compound & space group & method & result \\
\hline
tetragonal K2PbSnF6 & P4/mmm, No. 123 & r2SCAN & cell volume V (10 atoms) 210.8 Å³ \\
rhombohedral Ti3Te2Se & R32, No. 155 & r2SCAN+SOC & cell volume V (hexagonal axes) 358.5 Å³; number of formula units Z 3; volume per atom 19.92 Å³ \\
Mn2Fe4Co3Sn & R3m & PBE & cell volume V (hexagonal axes) 371.7 Å³; number of atoms in the cell 30 \\
tetragonal In2SbP & P-4m2, No. 115 & PBE & cell volume V 126.1 Å³; number of formula units Z 1; volume per atom 31.52 Å³ \\
orthorhombic Hf3Ti2In & Cmmm, No. 65 & r2SCAN+rVV10 & cell volume V (Z = 2) 241.6 Å³; volume per atom 20.14 Å³ \\
triclinic SrW5Ge3 & P-1, No. 2 & r2SCAN & cell volume V (Z = 8) 1381 Å³; volume per atom 19.18 Å³ \\
orthorhombic GeWO4 & Pnna, No. 52 & r2SCANh & cell volume V (24 atoms) 313.2 Å³ \\
tetragonal TiCo2Al5 & I4/mmm, No. 139 & MACE-MPA-0 (machine-learned potential) & cell volume V 220.3 Å³; number of formula units Z 2; volume per atom 13.77 Å³ \\
rhombohedral Ba2Pd3Au & R-3m, No. 166 & r2SCAN & cell volume V (hexagonal axes, 18 atoms) 400.3 Å³; volume per atom 22.24 Å³ \\
orthorhombic Zr3Bi2As & Cmcm, No. 63 & PET-OMAD-S (machine-learned potential) & cell volume V 541.0 Å³; number of atoms in the cell 24 \\
orthorhombic AcGeSb & Cmcm, No. 63 & r2SCAN+rVV10 & cell volume V (Z = 4) 352.1 Å³ \\
La2TeS & R-3m & SevenNet-l3i5 (machine-learned potential) & cell volume V (hexagonal axes, 12 atoms) 356.3 Å³ \\